First-principles data

When Ca2Pd3O5 in No. 65 (pressurized to 15 GPa) is calculated with r2SCAN (remark: doubtful), the density of states within about 0.2 eV of the Fermi level is 0.385 states/eV per atom.
When Pt3In7 in Im-3m is calculated with r2SCAN, the colour CIELAB (L*) is 82, the colour CIELAB (a*) is -1, the colour CIELAB (b*) is 2 and the colour CIELAB (C*) is 2.